{"formula": "WPt2Au", "sg": "P4/mmm", "xc": "DFT (r2SCAN)", "electrons per atom (filled shells, W 5d)": 4.9, "band centre from the Fermi level (filled shells, W 5d) [eV]": -3.50, "electrons per atom (filled shells, Pt 5d)": 8.9, "band centre from the Fermi level (filled shells, Pt 5d) [eV]": -3.89, "electrons per atom (filled shells, Au 5d)": 9.7, "band centre from the Fermi level (filled shells, Au 5d) [eV]": -4.18}